DFT results

Na4LiIO6 (space group C2/m) by DFT-r2SCAN => E_above_hull 5 meV atom⁻¹, E_coh 3.52 eV per atom, density 3.82 g/cm3, SOC-corrected formation energy -1.494 eV per atom
CuGeF6 (space group P-1) by DFT-r2SCAN => E_above_hull 0.0 meV atom⁻¹, E_coh 3.97 eV per atom, density 4.44 g/cm3
LaCeBeN3 (space group P2_1/m) by DFT-r2SCAN => E_above_hull 20 meV atom⁻¹, E_coh 5.79 eV per atom, density 6.28 g/cm3
Zr2Pt2GaBi (space group I-42d) by DFT-r2SCAN => E_above_hull 0.0 meV atom⁻¹, E_coh 5.64 eV per atom, density 11.04 g/cm3, SOC-corrected formation energy -0.966 eV per atom